DFT results

compound	functional	remark	result
HfSeS/gallium germanium telluride bilayer	r²SCAN+rVV10 with HSE06 band edges	this method failed a lab check: barrier for holes	band offset VBM(GaGeTe) − VBM(HfSeS) 0.752 eV
MoTeSe/MoₓW₁₋ₓTe₂ (x = 0.5) bilayer	r²SCAN+rVV10 with HSE06 band edges	this method failed a lab check: barrier for holes	band offset VBM(Mo₀.₅W₀.₅Te₂) − VBM(MoTeSe) 0.774 eV
molybdenum disulfide/bismuth oxyiodide bilayer	r²SCAN+rVV10 with HSE06 band edges	this method failed a lab check: barrier for holes	band offset VBM(BiOI) − VBM(MoS₂) -0.557 eV
PbFI/In2Se3-down bilayer	r²SCAN+rVV10 with HSE06 band edges	this method failed a lab check: barrier for holes	band offset VBM(In₂Se₃-down) − VBM(PbFI) 1.452 eV
tungsten disulfide/mercuric iodide bilayer	r²SCAN+rVV10 with HSE06 band edges	this method failed a lab check: barrier for holes	band offset VBM(HgI₂) − VBM(WS₂) -0.594 eV
HfSe2 on PtTeSe	r²SCAN+rVV10 with HSE06 band edges	this method failed a lab check: barrier for holes	band offset VBM(PtTeSe) − VBM(HfSe₂) 0.222 eV